rhombohedral LaAlO3 in R-3c, vacancy of Al next to a vacancy of O; HSE (remark: a level of v_Al–v_O may be missing); pair binding energy (neutral pair from neutral constituents, isolated defects minus complex): 6.87 eV
PuAc3Cs3O8 in R-3m, rhombohedral; r²SCAN; hole effective mass mh* in the (001) plane: 3.5 m0
AlBa on an Al2O3 substrate; r²SCAN (remark: a learned potential made the glass; this method failed a lab check: effective work function on HfO₂); effective work function: 3.27 eV
Hf2LiCl6 in P-31m, trigonal; r²SCAN; cell parameter a: 5.994 Å; unit cell dimension c: 6.246 Å; ρ: 4.926 g/cc; mean nearest-neighbor separation: 2.523 Å; d_min(Li–first shell): 2.518 Å; maximum first-shell Li–neighbour separation r_max: 2.518 Å
CuS2O6F2 in P-1; HSE; calculated direct band gap: 4.18 eV
Bi3Au2 in P63/mmc, hexagonal; r2SCAN+rVV10; ρ: 12.56 g/cc; energy above the lowest-energy combination of other phases: 28 meV per atom; cohesive energy of the solid: 3.03 eV/atom; N(EF): 0.37 per eV per atom
RhNiYGe2 in P4/nmm, tetragonal; r²SCAN; Ni NQCC (absolute value): 5.69 MHz; highest ν_NQR(Ni): 2.85 MHz
Sr4RhAu in P4/mmm, 1 + 1 superlattice; r²SCAN; E_f: -0.38 eV/atom
C2H5ClZn in Pbca; HSE; calculated band-gap energy: 4.78 eV
NiPtAgCuAl4 in Pmm2; SOGGA; mean density of states in a window of roughly ±0.2 eV centred on EF: 0.269 states/eV per atom
ScPS4 in P-1, triclinic, n-type carriers; HSE06 with spin–orbit coupling; S at carrier concentration 1e+18 cm⁻³ and T = 300 K: -573 μV K⁻¹; S at carrier concentration 1e+19 cm⁻³ and T = 300 K: -376 μV K⁻¹; S at carrier concentration 1e+20 cm⁻³ and T = 300 K: -186 μV K⁻¹; S at carrier concentration 1e+21 cm⁻³ and T = 300 K: -41 μV K⁻¹
C17H19MnO2 in P-1, triclinic; r2SCAN+rVV10; closest H–C contact distance: 1.08 Å; closest C–O contact distance: 1.16 Å; closest C–C contact distance: 1.42 Å; closest Mn–C contact distance: 1.75 Å
GaAg3Y4 in R-3m, rhombohedral; r²SCAN; closest Y–Ag contact distance: 3.11 Å; closest Y–Ga contact distance: 3.12 Å
GaCoU in P-62m, hexagonal; r²SCAN; absorption cross section per unit volume of a small sphere in water from 400 to 700 nm: 11 μm²/μm³; absorption cross section per unit volume of a small sphere in water from 700 to 1350 nm: 3.3 μm²/μm³
SnSrSi in C2/m, monoclinic; r²SCAN; interband part of Im ε(ω) at a photon energy of 3 eV: 23; interband part of Im ε(ω) at a photon energy of 5 eV: 7.0
27R-SiC, Al at the Si position (Al_{Si}), 3a position with (x, y, z) = (0, 0, 0.44); r2SCAN with HSE06 band edges (remark: further charges may be stable); unpaired electron count at charge 0: 1; unpaired electron count at charge -1: 0.00
AuAg2RbS2 in C2/c, monoclinic; MS-B86bl (remark: doubtful: it includes the strain energy of another functional's geometry); E_f: -0.44 eV/atom
GeSiO4 in Cmmm, orthorhombic, under an applied pressure of 3 GPa; GGA-PBEsol; lowest zone-center optical phonon frequency (negative if imaginary): 169.4 cm-1; average lattice thermal conductivity at room temperature: 54.97 W/(m K); isotopically pure lattice thermal conductivity κ_pure at room temperature, averaged over x, y and z: 57.86 W/(m K)
Ga2Ni4Sr3 in C2/m, monoclinic; r²SCAN; colour parameter L*: 77; a* (CIELAB colour): 1; b* (CIELAB color): 1; C* (CIELAB color): 2
pyrochlore Cd2Sb2O7; r²SCAN; E_f: -1.55 eV/atom
SrCuAuSn2 in I-4m2; r²SCAN; calculated band-gap energy: 0.00 eV
KCuCl2 in R-3m; r2SCAN+rVV10; VB1–VB2 splitting: 0.00 eV
glassy 84.4HfO2–15.6Lu2O3 (mol%); r2SCAN+rVV10 (remark: a learned potential made the glass); mass density: 9.273 g/cc; Young's modulus E: 138.196 GPa; average cation coordination: 6.268; average bond distance: 2.137 Å; per-atom formation energy: -3.740 eV/atom
cubic InP in F-43m, cubic, Se–Sn complex (Se_{P}–Sn_{In}); HSE; transition level ε(2+/1+) measured from the VBM: 1.25 eV; transition level ε(2+/1+) measured down from the CBM: 0.10 eV; transition level ε(1+/0) measured from the VBM: 1.27 eV; transition level ε(1+/0) measured down from the CBM: 0.08 eV